- CsRb2AuF4 in Imm2: DFT-LDA cell volume 318.5 Å³, number of atoms in the cell 16, volume per atom 19.91 Å³
- MgCd2HgSe4 in P3m1: r²SCAN-L cell volume 229.8 Å³, number of atoms in the cell 8
- InGaAl8N4P6 in Cm: GGA-PBEsol cell volume 667.8 Å³, number of atoms in the cell 40
- HfMnPb2Si2 in C2/m: GGA-PBEsol cell volume (Z = 2) 240.2 Å³